Simulation summary

crystal, symmetry, case, functional, remark, result
low quartz (SiO2), -, H–C defect pair (H_i–C_O), HSE06, shallow levels aren't counted, highest stable charge state 1 e; lowest charge at which the defect is stable -1 e
4H-SiC, P63mc, Mg on Si's site next to O on C's site, HSE06, shallow levels aren't counted, highest stable charge state 1 e; lowest charge at which the defect is stable -1 e
monoclinic ZrO2, -, Mg–Ca defect pair (Mg_Zr–Ca_Zr), HSE06, the host may rearrange around Ca_Zr–Mg_Zr(0); shallow levels aren't counted, highest stable charge state 0 e
monoclinic HfO2, P21/c, Sn on Hf's site next to W on Hf's site, HSE06, shallow levels aren't counted, highest stable charge state 2 e; lowest charge at which the defect is stable -3 e